With MS2, we obtain for magnesium ruthenium hydride (Mg2RuH6) [Fm-3m] a cell volume of 285.5 Å³ and a number of formula units Z of 4.
With r2SCAN+rVV10, we obtain for SrCa2Se3 [P-3m1] a cell volume of 163.6 Å³ and a number of formula units Z of 1.
Calculations on PdSeO3 [P21/m] with r2SCAN+rVV10 yield a cell volume (10 atoms) of 150.1 Å³ and a volume per atom of 15.01 Å³.
With r²SCAN, we obtain for β-Li3N [P63/mmc] a cell volume (8 atoms) of 67.36 Å³ and a volume per atom of 8.420 Å³.
With r²SCAN, we obtain for silver gallium selenide (AgGaSe2) [R-3m] a cell volume (hexagonal axes) of 286.9 Å³ and a number of formula units Z of 3.
Calculations on W3Ge2Si4 [C2/m] with GGA-PBEsol yield a cell volume of 249.8 Å³ and a number of atoms in the cell of 18.
Calculations on FeLa4Si5O18 [Pm] with r²SCAN yield a cell volume (28 atoms) of 406.0 Å³.
Calculations on tetragonal YPO4 with GGA-PBEsol yield a cell volume (Z = 4) of 285.0 Å³.
Calculations on In4BaGeSi2 [P4/mmm] with BEEF-vdW yield a cell volume of 219.6 Å³, a number of formula units Z of 1 and a volume per atom of 27.45 Å³.
With GGA-PBEsol, we obtain for lead tin sulfide (Pb2SnS3) [Immm] a cell volume (12 atoms) of 300.6 Å³ and a volume per atom of 25.05 Å³.
Calculations on Al2GaAs3 [I-4m2] with GFN1-xTB (tight binding) yield a cell volume of 269.3 Å³ and a number of atoms in the cell of 12.
With GFN1-xTB (tight binding), we obtain for Al7P6As [Cm] a cell volume of 600.9 Å³, a number of formula units Z of 2 and a volume per atom of 21.46 Å³.
Calculations on rock-salt BaTe [Fm-3m] with LDA yield a cell volume (Z = 4) of 325.1 Å³.
With r²SCAN, we obtain for strontium calcium chromium oxide (Sr8Ca7CrO16) [P-1] a cell volume of 494.4 Å³ and a number of formula units Z of 1.
With PET-MAD-S 1.6 (machine-learned potential), we obtain for calcium gold phosphide (CaAuP) [P63/mmc] a cell volume (6 atoms) of 125.5 Å³.
With r²SCAN, we obtain for the Mo-Cu-Al compound MoCuAl4 [I4/mmm] a cell volume of 210.1 Å³ and a number of atoms in the cell of 12.
With PBE+D3(BJ), we obtain for 1T-SnSe2 a cell volume of 76.70 Å³, a number of atoms in the cell of 3 and a volume per atom of 25.57 Å³.
Calculations on the Sc-Ni-Al compound ScNiAl [Cmcm] with r²SCAN yield a cell volume of 368.4 Å³ and a number of formula units Z of 8.
Calculations on tantalum oxide (Ta2O5) [Pbam] with r²SCAN yield a cell volume of 242.2 Å³, a number of atoms in the cell of 14 and a volume per atom of 17.30 Å³.
With EAM (force field), we obtain for the Ni-Ag compound NiAg3 [Pm-3m] a cell volume (4 atoms) of 63.43 Å³ and a volume per atom of 15.86 Å³.
With r²SCAN, we obtain for the Pd-Ag compound Pd3Ag4 [Immm] a cell volume of 226.5 Å³, a number of atoms in the cell of 14 and a volume per atom of 16.18 Å³.
Calculations on Mg6Pd2AlGa [Pmm2] with BEEF-vdW (remark: doubtful: it relaxed to a cell whose proportions differ from the given one's by over 8%) yield a cell volume (10 atoms) of 195.4 Å³ and a volume per atom of 19.54 Å³.
Calculations on Fr3TeSe [P-6] with PET-MAD-S 1.6 (machine-learned potential) (remark: doubtful) yield a cell volume (Z = 2) of 467.7 Å³.
With GGA-PBEsol, we obtain for Rh2O3(II)-type Ga2O3 a cell volume (Z = 4) of 188.9 Å³.
Calculations on Al4In3P4As3 [R3m] with GFN1-xTB (tight binding) yield a cell volume (hexagonal axes, Z = 3) of 979.5 Å³.
Calculations on Ga2Sr4SiGeN2 [Pm] with PET-OMat-S (machine-learned potential) yield a cell volume of 236.9 Å³ and a number of formula units Z of 1.
With r2SCAN+U, we obtain for CoSn2O5 [Cmcm] a cell volume (Z = 4) of 417.9 Å³.
With r²SCAN, we obtain for Ti3Cu2 [I4/mmm] a cell volume of 147.4 Å³ and a number of formula units Z of 2.
With PET-OMat-S (machine-learned potential), we obtain for Ga2Ir4Ca4SiGe [I4mm] a cell volume of 501.6 Å³ and a number of formula units Z of 2.
With r2SCAN+D3(BJ), we obtain for cesium scandium telluride (CsScTe2) [R-3m] a cell volume (hexagonal axes) of 425.6 Å³, a number of formula units Z of 3 and a volume per atom of 35.46 Å³.
With PET-OMat-S (machine-learned potential), we obtain for GeSi7 [P-4m2] a cell volume of 166.1 Å³ and a number of formula units Z of 1.
With GGA-PBEsol, we obtain for Cs2TeSeS4 [P1] a cell volume of 263.6 Å³ and a number of atoms in the cell of 8.